{"compound": "trigonal AgPdTeO6", "space_group": "No. 163", "method": "DFT (r2SCAN)", "width of the magnon spectrum [meV]": 227}